Simulation summary

[r2SCAN+rVV10] triclinic C₁₃H₄O₂S₅ [P1̄]: number of 2p electrons per carbon atom in filled states = 2.5, C 2p-band center vs. VBM (occupied states) = -5.67 eV, number of 1s electrons per hydrogen atom in filled states = 0.7, H 1s-band center vs. VBM (occupied states) = -6.31 eV, number of 2p electrons per oxygen atom in filled states = 4.5, O 2p-band center vs. VBM (occupied states) = -4.24 eV
[r2SCAN] orthorhombic MgGaAs [Cmcm]: C11 = 129 GPa, C12 = 33.0 GPa, C13 = 19.2 GPa, C22 = 91.8 GPa, C23 = 64.3 GPa, C33 = 120 GPa
[r2SCAN] Ag5TeSe4 [P-1]: closest Ag–Se contact distance = 2.55 Å, closest Te–Se contact distance = 2.78 Å
[r2SCAN] rhombohedral Sr₇Hf(BO₃)₆ [R3̄]: phonon cut-off frequency ν_max = 1390 cm^-1, highest zone-centre LO frequency = 1390 cm^-1, average phonon frequency ⟨ω⟩ = 461 cm^-1, Debye temperature from the mean phonon frequency = 884 K, maximum phonon gap = 184 cm^-1, zero-point energy = 85.7 meV/atom